Simulation summary

With DFT (r2SCAN), we obtain for the Pa-Ni-Ag compound PaNiAg4 in Cmcm a unit cell volume of 433.0 Å³ and a number of formula units Z of 4. Calculations on HgIn in R-3m with DFT (LDA) yield a unit cell volume (hexagonal axes, 6 atoms) of 142.0 Å³ and a volume per atom of 23.66 Å³. With SevenNet-l3i5 (machine-learned potential), we obtain for Ca3BN3 in P4/mmm a unit cell volume (7 atoms) of 104.2 Å³ and a volume per atom of 14.89 Å³. With r²SCAN+D3(BJ), we obtain for Ca2GeSiN4 in I-4 a unit cell volume of 197.7 Å³ and a number of formula units Z of 2. With DFT (PBE), we obtain for the Cr-Au-Cu compound Cr3Au4Cu6 in P63/mmc a unit cell volume (Z = 2) of 372.8 Å³. Calculations on zinc mercury antimonide (ZnHgSb) in P63mc with DFT (PBEsol) yield a unit cell volume (6 atoms) of 142.0 Å³ and a volume per atom of 23.67 Å³. Calculations on Mn2CuGa in P4/mmm with DFT (PBEsol) yield a unit cell volume of 49.52 Å³, a number of formula units Z of 1 and a volume per atom of 12.38 Å³. With r²SCAN+rVV10, we obtain for sodium gallium antimonide (NaGaSb4) in C2 a unit cell volume of 359.5 Å³ and a number of formula units Z of 2. With r²SCAN+rVV10, we obtain for As1 Mg1 P1 Si1 in Cc a unit cell volume (Z = 4) of 350.6 Å³ and a volume per atom of 21.91 Å³. With DFT (PBEsol), we obtain for IrNi in Pm-3m a unit cell volume (Z = 1) of 24.41 Å³. With DFT (PBEsol), we obtain for lithium beryllium tin germanide (Li8Be4Sn3Ge) in P-43m a unit cell volume (16 atoms) of 221.9 Å³. With DFT (PBE), we obtain for yttrium scandium indium nitride (Y3Sc2InN6) in P3m1 a unit cell volume (Z = 1) of 160.6 Å³. With r²SCAN+U, we obtain for Cu3(PO4)F3 in R3 a unit cell volume (hexagonal axes, 33 atoms) of 475.5 Å³. Calculations on antifluorite Li2Te with vdW-DF-cx yield a unit cell volume of 275.6 Å³ and a number of atoms in the cell of 12. Calculations on Sc3Ge4 in Cmcm with DFT (PBEsol) yield a unit cell volume of 517.2 Å³, a number of atoms in the cell of 28 and a volume per atom of 18.47 Å³. Calculations on C1 Ga1 N1 Zr1 in R3m with DFT (PBEsol) yield a unit cell volume (hexagonal axes, Z = 3) of 145.4 Å³. With SevenNet-0 (machine-learned potential), we obtain for Hf2ZrTiO8 in Cmm2 a unit cell volume of 296.5 Å³ and a number of atoms in the cell of 24. With GFN1-xTB (tight binding), we obtain for the Nb-V compound Nb15V in Cmmm a unit cell volume (32 atoms) of 586.3 Å³. Calculations on Ag2CdGeSe4 in P1 with DFT (PBEsol) yield a unit cell volume (Z = 2) of 411.6 Å³. With DFT (PBEsol), we obtain for the Mg-Pd-Zn-Ga compound MgPd4Zn2Ga in Amm2 (remark: doubtful: it relaxed to a cell whose proportions differ from the given one's by over 8%) a unit cell volume of 682.5 Å³ and a number of formula units Z of 6. Calculations on calcium yttrium selenide (CaY2Se4) in Fd-3m with DFT (PBE) yield a unit cell volume (56 atoms) of 1736 Å³ and a volume per atom of 31.00 Å³. With DFT (PBE), we obtain for CaCuIn2 in Cmcm a unit cell volume of 365.0 Å³ and a number of atoms in the cell of 16. Calculations on the Pd-Al compound PdAl2 in Fm-3m with MEAM (force field) yield a unit cell volume of 188.1 Å³, a number of formula units Z of 4 and a volume per atom of 15.68 Å³. With DFT (PBEsol), we obtain for sodium indium rhodium selenide (Na4InRh3Se8) in R-3m a unit cell volume (hexagonal axes) of 1008 Å³ and a number of formula units Z of 3. Calculations on tungsten chromium boride (W3CrB3) in Cmcm with DFT (r2SCAN) yield a unit cell volume (28 atoms) of 293.4 Å³ and a volume per atom of 10.48 Å³. Calculations on the Ti-Al compound TiAl12 in Im-3 with DFT (PBEsol) yield a unit cell volume (Z = 2) of 437.7 Å³ and a volume per atom of 16.83 Å³. With DFT (r2SCAN), we obtain for As2 Br1 H1 Sr4 in R-3m a unit cell volume (hexagonal axes, 24 atoms) of 728.1 Å³ and a volume per atom of 30.34 Å³. Calculations on Sr2ZrTiO6 in P4/mcc with MACE-MPA-0 (machine-learned potential) yield a unit cell volume of 266.7 Å³ and a number of formula units Z of 2. With DFT (LDA), we obtain for Cd1 Cl6 K1 Rb1 Sn1 in R3 a unit cell volume (hexagonal axes) of 839.0 Å³ and a number of atoms in the cell of 30. Calculations on lithium bismuth iodide (Li5BiI2) in P3m1 with r²SCAN+rVV10 yield a unit cell volume (Z = 1) of 207.0 Å³. Calculations on Cs2 Se3 Ta2 Te3 in P3m1 with r²SCAN+rVV10 yield a unit cell volume (10 atoms) of 335.1 Å³. Calculations on Ge3 Si3 Sn2 in Cm with PET-MAD-S 1.6 (machine-learned potential) yield a unit cell volume of 392.5 Å³ and a number of formula units Z of 2.